According to r2SCAN, a (1 0 0) slab of B2 GaRh [Pm3̄m] has a γ_surf of 1.5 J/m^2.

According to r2SCAN, a (1 1 0) slab of Ta₂O₅ (tantalum(V) oxide) [Pmmn] (outermost layer O, subsurface TaO) has a γ_surf of 0.8 J/m^2.

At the PBEsol level, a (0 0 1) slab of Ba₂PbPd [P2₁/m] shows a γ_surf of 0.3 J/m^2.

At the r2SCAN+rVV10 level, a (1 1 3) slab of ORb₄ [I4/mmm] shows a γ_surf of 0.2 J/m^2.

At the r2SCAN level, a (0 0 1) slab of Mn₃Pd₇ [C2/m] shows a γ_surf of 1.8 J/m^2.

According to r2SCAN, the (310) surface of CaGeWO6 [Pna21] has a γ_surf of 0.9 J/m^2.

According to r2SCAN, a (1 1 1) slab of NTh₃Y [Pm3̄m] has a γ_surf of 1.1 J/m^2.

According to r2SCAN, a (0 0 1) slab of C₄Hf₂Ti₃ [C2/m] has a γ_surf of 2.3 J/m^2.